Compound, Space group, System, Method, Remark, Result, measured
In2GaTe2Se, P-3m1, -, r²SCAN+SOC, doubtful, density of electronic states g(E) within roughly 0.2 eV on either side of the Fermi level 0.403 states/eV per atom, -
BaSr2AlO4F, I4/mcm, -, r²SCAN, -, compression modulus 100 GPa, -
Zn3Ta4Y2C3, "C2/c, no. 15", -, r²SCAN, -, Vzz(Y) 8.74 ×10²¹ V/m²; electric field gradient asymmetry η at the yttrium nucleus 0.25, -
GaCuTi6, "P4/mmm, no. 123", -, r²SCAN, -, "plasma frequency ωp 2.11 eV; root mean square (RMS) electron velocity on the Fermi surface 1.76 ×10⁵ m/s; resistivity–mean free path product (ρλ) 21.8 ×10⁻¹⁶ Ω m²; ωp,min 1.77 eV; Drude plasma energy (maximum over directions) 2.26 eV; ρλ along the most favorable axis 19.5 ×10⁻¹⁶ Ω m²", -
Ru2I5Cl, "Amm2, no. 38", -, r²SCAN+rVV10, -, Im ε_inter at ħω = 3 eV 6.7; Im ε_inter at ħω = 5 eV 3.4, -
Mg2OTe, "Pmmn, no. 59", -, HSE06, -, net magnetization 0.00 μB per atom, -
MnTe2, P63/mmc, -, LDA, not the ground state, density of electronic states g(E) within roughly 0.2 eV on either side of the Fermi level 0.884 states/eV per atom; spin polarization ratio near the Fermi energy -25.99 %; largest single-site spin moment (m_max) 3.166 Bohr magnetons; G_VRH 19.88 GPa; Hill-averaged Young's modulus 50.43 GPa; single-crystal elastic constant C11 77.09 GPa, "MnTe2 (cubic, Pa-3): ordered moment 5 μB (for Mn, 4.2 K)"
C2H8Cl2N4O2Zn, "P-1, no. 2", -, r²SCAN+rVV10, -, ΔE_hull 25 meV atom⁻¹; atomisation energy per atom 4.06 eV atom⁻¹; crystal density 2.05 g/cm^3, -
BaPdSi, P213, -, r²SCAN, -, reflectance dip wavelength 740 nm; R at the reflectance dip 41 %, -
Ge3Si7C2, "P3m1, no. 156", "neutral silicon vacancy (V_Si) (site 7 of 7), vs. pure elements, 48 atoms/cell", PET-OMAD-S (machine-learned potential), -, formation energy 3.72 eV, -
Sc4MgNi, F-43m, -, r²SCAN, -, electronic density of states at the Fermi level N(EF) 0.97 per eV per atom, -
Zn3CuZr2, "Pmm2, no. 25", -, r²SCAN, -, electronic density of states at the Fermi level N(EF) 0.71 per eV per atom, -